Within r²SCAN+rVV10, PtIr7 in R-3m is found to have a unit cell volume (hexagonal axes, 24 atoms) of 341.0 Å³ and a volume per atom of 14.21 Å³.
Within r2SCAN, HgCuTlSe2 in Pnma is found to have a unit cell volume of 480.6 Å³ and a number of atoms in the cell of 20.
Within PBEsol, ordered Ga0.5Al0.5Bi in P3m1 is found to have a cell volume (4 atoms) of 127.4 Å³.
La2Ba2Si3Ge in Cm was studied in MACE-MPA-0 (machine-learned potential), where its cell volume V (16 atoms) equals 465.4 Å³.